{"compound": "monoclinic BaLaMnTe4", "space_group": "P21/m", "method": "r2SCAN+rVV10", "nearest neighbours (Mn–Te) [Å]": 2.63, "nearest neighbours (La–Te) [Å]": 3.27, "nearest neighbours (Ba–Te) [Å]": 3.45}
{"compound": "nordgauite (MnAl2(PO4)2F2·5H2O)", "method": "r2SCAN+U", "nearest neighbours (H–O) [Å]": 0.97, "nearest neighbours (P–O) [Å]": 1.53, "nearest neighbours (Al–F) [Å]": 1.82, "nearest neighbours (Al–O) [Å]": 1.82, "nearest neighbours (Mn–O) [Å]": 2.15}
{"compound": "tetragonal Al2NiTi", "space_group": "P4/mmm", "method": "r²SCAN", "nearest neighbours (Ni–Al) [Å]": 2.48, "nearest neighbours (Ti–Al) [Å]": 2.82}
{"compound": "orthorhombic CrSn3V12", "space_group": "Pmmm", "method": "r²SCAN", "nearest neighbours (V–V) [Å]": 2.24, "nearest neighbours (V–Cr) [Å]": 2.59, "nearest neighbours (V–Sn) [Å]": 2.73}
{"compound": "tetragonal Cs5CuO2Se", "space_group": "P4/mmm", "method": "r2SCAN+rVV10", "nearest neighbours (Cu–O) [Å]": 1.78, "nearest neighbours (Cs–O) [Å]": 2.90, "nearest neighbours (Cs–Se) [Å]": 3.81}
{"compound": "tetragonal AsMnPdPt4", "space_group": "P4/mmm", "method": "r²SCAN", "nearest neighbours (Pt–As) [Å]": 2.52, "nearest neighbours (Mn–Pt) [Å]": 2.78, "nearest neighbours (Pd–Pt) [Å]": 2.78}
{"compound": "RbSrPO4", "space_group": "Pnma", "method": "r²SCAN", "nearest neighbours (P–O) [Å]": 1.54, "nearest neighbours (Sr–O) [Å]": 2.58, "nearest neighbours (Rb–O) [Å]": 2.77}
{"compound": "monoclinic O6PdPtSb", "space_group": "C2/c", "method": "r²SCAN", "nearest neighbours (Sb–O) [Å]": 1.98, "nearest neighbours (Pt–O) [Å]": 1.99, "nearest neighbours (Pd–O) [Å]": 2.05}
{"compound": "Ba2InBi4", "space_group": "I4/mmm", "method": "r2SCAN+rVV10", "nearest neighbours (Ba–In) [Å]": 3.44, "nearest neighbours (Bi–Bi) [Å]": 3.44}
{"compound": "half-Heusler PbPdZr", "space_group": "F-43m", "method": "r²SCAN", "nearest neighbours (Pd–Pb) [Å]": 2.79, "nearest neighbours (Zr–Pd) [Å]": 2.79}
{"compound": "cubic BaCa3Pt", "space_group": "Pm-3m", "method": "r²SCAN", "nearest neighbours (Ca–Pt) [Å]": 2.88, "nearest neighbours (Ba–Ca) [Å]": 4.07}
{"compound": "rhombohedral IrLa8S3Se4", "space_group": "R-3m", "method": "r2SCAN+rVV10", "nearest neighbours (La–Ir) [Å]": 2.89, "nearest neighbours (La–S) [Å]": 2.95, "nearest neighbours (La–Se) [Å]": 3.05}
{"compound": "ScPt5As", "space_group": "P4/mmm", "method": "r²SCAN", "nearest neighbours (Pt–As) [Å]": 2.53, "nearest neighbours (Pt–Pt) [Å]": 2.82, "nearest neighbours (Sc–Pt) [Å]": 2.82}
{"compound": "cubic Al4Ca3Cu4", "space_group": "I-43m", "method": "r²SCAN", "nearest neighbours (Cu–Al) [Å]": 2.38, "nearest neighbours (Ca–Cu) [Å]": 3.12}
{"compound": "tetragonal Hf3Pd4Sb4", "space_group": "I-42m", "method": "r²SCAN", "nearest neighbours (Hf–Pd) [Å]": 2.68, "nearest neighbours (Pd–Sb) [Å]": 2.70}
{"compound": "cubic Mn2NbTi", "space_group": "Fm-3m", "method": "r²SCAN", "nearest neighbours (Nb–Mn) [Å]": 2.61, "nearest neighbours (Ti–Mn) [Å]": 2.61}
{"compound": "orthorhombic FeRhV2", "space_group": "Pmma", "method": "r²SCAN", "nearest neighbours (V–Fe) [Å]": 2.47, "nearest neighbours (V–Rh) [Å]": 2.61}
{"compound": "tetragonal InRhSc2", "space_group": "P4/mmm", "method": "r²SCAN", "nearest neighbours (Sc–Rh) [Å]": 2.78, "nearest neighbours (Sc–In) [Å]": 3.16}
{"compound": "Ba4Hg3Tl", "space_group": "I4/mmm", "method": "r²SCAN", "nearest neighbours (Ba–Hg) [Å]": 3.61, "nearest neighbours (Ba–Tl) [Å]": 3.64}
{"compound": "triclinic Mn15O28", "space_group": "P-1", "method": "r2SCAN+U", "nearest neighbours (Mn–O) [Å]": 1.85}
{"compound": "orthorhombic OPY", "space_group": "Pnma", "method": "r²SCAN", "nearest neighbours (P–P) [Å]": 2.27, "nearest neighbours (Y–O) [Å]": 2.28}
{"compound": "monoclinic GdHS2", "space_group": "P21/m", "method": "r²SCAN", "nearest neighbours (H–S) [Å]": 1.34, "nearest neighbours (Gd–S) [Å]": 2.75}
{"compound": "monoclinic I3P11", "space_group": "Cm", "method": "r2SCAN+rVV10", "nearest neighbours (P–P) [Å]": 2.19, "nearest neighbours (P–I) [Å]": 2.46}
{"compound": "triclinic C14H18N4O12Zn", "space_group": "P-1", "method": "r2SCAN+rVV10", "nearest neighbours (H–O) [Å]": 0.97, "nearest neighbours (H–C) [Å]": 1.08, "nearest neighbours (C–O) [Å]": 1.22, "nearest neighbours (N–N) [Å]": 1.32, "nearest neighbours (N–C) [Å]": 1.33, "nearest neighbours (N–Zn) [Å]": 2.08}
{"compound": "Ba6Pt2N", "space_group": "P21/c", "method": "r²SCAN", "nearest neighbours (Ba–N) [Å]": 2.68, "nearest neighbours (Ba–Pt) [Å]": 3.14}
{"compound": "monoclinic AlMnO8W2", "space_group": "Pc", "method": "r2SCAN+U", "nearest neighbours (W–O) [Å]": 1.81, "nearest neighbours (Al–O) [Å]": 1.83, "nearest neighbours (Mn–O) [Å]": 2.03}
{"compound": "Ni3Ir", "space_group": "P63/mmc", "method": "r²SCAN", "nearest neighbours (Ni–Ni) [Å]": 2.52, "nearest neighbours (Ni–Ir) [Å]": 2.55}
{"compound": "Nb12In3Al", "space_group": "Pmmm", "method": "r²SCAN", "nearest neighbours (Nb–Nb) [Å]": 2.49, "nearest neighbours (Nb–Al) [Å]": 2.86, "nearest neighbours (Nb–In) [Å]": 2.95}
{"compound": "hexagonal HfSe", "space_group": "P-6m2", "method": "r²SCAN", "nearest neighbours (Hf–Se) [Å]": 2.72}
{"compound": "hexagonal distrontium germanide (Sr2Ge)", "space_group": "P63/mmc", "method": "r²SCAN", "nearest neighbours (Sr–Ge) [Å]": 3.13, "nearest neighbours (Sr–Sr) [Å]": 3.66}
{"compound": "Cs3TiCl7", "space_group": "P4/mbm", "method": "r2SCAN+rVV10", "nearest neighbours (Ti–Cl) [Å]": 2.34, "nearest neighbours (Cs–Cl) [Å]": 3.43}
{"compound": "tetragonal Cl6Li2Pu", "space_group": "P42/mnm", "method": "r2SCAN+U", "nearest neighbours (Li–Cl) [Å]": 2.56, "nearest neighbours (Pu–Cl) [Å]": 2.61}